DFT results

| formula | symmetry | functional | C_v(50 K) [J/(mol K)] | C_v(100 K) [J/(mol K)] | C_v(200 K) [J/(mol K)] | C_v(298 K) [J/(mol K)] | C_v(600 K) [J/(mol K)] | C_v(1000 K) [J/(mol K)] |
|---|---|---|---|---|---|---|---|---|
| dicalcium silicide (Ca2Si) | Fm-3m | DFT-r2SCAN | 17.1 | 45.3 | 65.1 | 70.2 | 73.5 | 74.4 |